Calculated properties

crystal	space group	case	functional	remark	result
In6NP4As	P3m1, trigonal	at a pressure of 0.5 GPa	GFN1-xTB (tight binding)	-	lowest zone-center optical phonon frequency (negative if imaginary) 14.47 1/cm
Rh5Cu2SiB2	P4/mbm, tetragonal	-	r²SCAN	-	density of states at the Fermi level 0.39 per eV per atom
cubic lead scandium niobate	-	-	vdW-DF-cx	doubtful: it includes the strain energy of another functional's geometry	ΔHf -2.49 eV per atom
Ir2In3	P-3m1, trigonal	-	BEEF-vdW	-	DOS near EF (about ±0.2 eV) 0.635 states/eV per atom; Voigt–Reuss–Hill shear modulus 45.04 GPa; Hill Young's modulus EH 120.3 GPa; elastic stiffness constant C11 179.3 GPa; elastic stiffness constant C12 96.46 GPa; elastic stiffness constant C13 80.90 GPa